Computed values

When Y3LiAl3Ge2 in P-62m is calculated with DFT-HSE06, the cell volume V (9 atoms) is 179.7 Å³.